Simulation summary

1. triclinic HgSc(CO3)2 (No. 2): DFT (r2SCAN) bulk modulus 80 GPa
2. Cs2PtF4Cl2 (I4/mmm): PET-MAD-S 1.6+D3(BJ) (machine-learned potential) bulk modulus 19 GPa
3. SmRhSn (P$\bar{6}$2m): DFT (r2SCAN) bulk modulus 112 GPa
4. Sc2WNi9 (P4/mmm): DFT (r2SCAN) bulk modulus 189 GPa
5. CdSc$_2$Se$_4$ (Fd$\bar{3}$m): r²SCAN+rVV10 bulk modulus 67 GPa
6. palladium diphosphide (C2/c): DFT (r2SCAN) bulk modulus 122 GPa
7. RuNiCu5Al (Pmm2): SevenNet-l3i5 (machine-learned potential) bulk modulus 168 GPa
8. Ti10AuSb5 (I422): DFT (r2SCAN) bulk modulus 130 GPa
9. Rb$_2$SiH$_6$ (Fm$\bar{3}$m), on the lattice of Cs2SiH6: hybrid DFT (HSE06) bulk modulus 9 GPa
10. Y$_2$GaAl$_3$ (Pmm2): DFT (r2SCAN) bulk modulus 78 GPa
11. Nb$_{11}$Ni (Immm): SevenNet-0 (machine-learned potential) bulk modulus 178 GPa
12. V-phase Nb$_4$Ni$_4$Si$_7$: DFT (r2SCAN) bulk modulus 211 GPa
13. Gd$_3$Si$_2$S$_8$Br (C2/c): DFT (r2SCAN) bulk modulus 55 GPa
14. Zn$_2$HfF$_8$ (C2/m): DFT (r2SCAN) bulk modulus 74 GPa
15. Ni$_5$Al$_4$Ge (P4/mmm): DFT (r2SCAN) bulk modulus 174 GPa
16. YCuSi$_2$ (Cmcm): DFT (r2SCAN) bulk modulus 114 GPa
17. CaAuZn$_3$ (I4mm): DFT-PBEsol bulk modulus 71 GPa
18. Nb$_6$PtGe (Pm$\bar{3}$): DFT (r2SCAN) bulk modulus 198 GPa
19. half-Heusler TiPdSn (F$\bar{4}$3m): DFT (r2SCAN) bulk modulus 132 GPa
20. Co$_{25}$Ni$_4$ (I$\bar{4}$3m): DFT (r2SCAN) bulk modulus 213 GPa
21. ScSbSe$_3$ (R3m): r²SCAN+rVV10 bulk modulus 38 GPa
22. K$_2$CuV$_2$O$_6$(O$_2$) (P2$_1$): r²SCAN+U bulk modulus 32 GPa
23. LaCoAl$_5$ (P4/mmm): DFT (r2SCAN) bulk modulus 88 GPa
24. BiIn$_4$Sb$_3$O$_{16}$ (P$\bar{1}$): DFT (r2SCAN) bulk modulus 180 GPa